compound, space group, case, functional, D_calc [g/cc], cohesive energy (E_coh) [eV per atom]
monoclinic Sr4Rh2Se5F4, Pc, non-spin-polarized, r²SCAN, 5.36, 4.65